Computed values

According to r2SCAN with HSE06 band edges, Pt vacancy in Ti2FePtSb2 [I-42d] (remark: further charges may be stable) has a (0/-2) transition level above the valence band of 1.23 eV and a (0/-2) transition level below the conduction band of 0.37 eV.
At the rVV10 level, TiSn3SSe7 [P3m1] shows a V/N of 26 Å³/atom.
At the r2SCAN+U level, CaMnGe2O6 [C2/c] shows a density of states effective mass for electrons of 0.40 m_e, an effective DOS Nc (T = 300 K) of 6.3e+18 cm⁻³, a splitting between the lowest CB and the next like-spin CB of 1.84 eV, an effective mass of holes of 3.7 m_e, a hole density-of-states effective mass of 5.8 m_e and a Nv at 300 K of 3.5e+20 cm⁻³.
According to r2SCAN+rVV10, I41/amd HfSiO4(100) on Fm-3m GeTe(110) has an ideal work of separation (W_sep) of 0.66 J/m², a minimum atom–atom distance between film and substrate of 2.08 Å and an interface dipole (ID) of -0.02 eV.
At the DFT-r2SCAN level, Ir2InB2 [I4/mmm, no. 139] shows an unscreened free-electron (Drude) plasma energy of 3.26 eV, a lowest of the three principal unscreened plasma energies of 2.93 eV, a lowest plasmon excitation energy of 10.23 eV, a total solar absorptance of an opaque surface of 54 %, a T_lum (film thickness 10 nm) of 26 % and a spectral width of the indefinite-permittivity range of 0.00 eV.
At the DFT-r2SCAN level, a dilute Ga solute in eta-AuSn4 [Ccce] (remark: it replaces Sn) shows a solution energy at the solubility limit of 0.16 eV and a volume change ΔV of -7.9 Å³ per solute atom.
According to DFT-r2SCAN, Ba4Cu3TiO9 [Pm-3n, no. 223] has a bulk-to-shear modulus ratio of 2.07, a speed of longitudinal sound waves of 5.82 km/s, a transverse acoustic velocity of 3.15 km/s, a mean acoustic wave velocity of 3.52 km/s, a characteristic Debye temperature Θ of 431 K and an amorphous limit of the lattice thermal conductivity of 1.1 W m-1 K-1.
At the DFT-HSE06 level, NaSr3MoO6 [C2/c, no. 15] shows a computed minimum direct band gap of 1.45 eV.